Q: What does GGA-PBEsol give for rhombohedral BMoO₃ in R3̄c?
A: The volume of the unit cell (hexagonal axes, 30 atoms) is 293.7 Å³.

Q: What does HSE give for tetragonal AlNaO₄Zn₂ in I4̄?
A: The volume of the unit cell (16 atoms) is 190.9 Å³.

Q: What does HSE give for monoclinic Au₄Cu₂Li₃ in C2/m?
A: The volume of the unit cell (Z = 2) is 270.1 Å³.

Task: estimate the GGA-PBEsol result for hexagonal Li₃P in P6₃/mmc.
Answer: volume of the unit cell (Z = 2) 117.1 Å³

Task: estimate the r²SCAN+rVV10 result for triclinic ClHg₃O in P1̄.
Answer: volume of the unit cell (10 atoms) 233.0 Å³

Q: What does GGA-PBEsol give for monoclinic Cd₃FI₂P in Pm?
A: The volume of the unit cell (Z = 1) is 221.7 Å³.

Task: estimate the GGA-PBE result for monoclinic As₂Ni₃V₃ in C2.
Answer: volume of the unit cell 419.2 Å³, number of atoms in the cell 32 and volume per atom 13.10 Å³

Task: estimate the r²SCAN+rVV10 result for Cu2PF in P-1.
Answer: volume of the unit cell 948.2 Å³ and number of formula units Z 18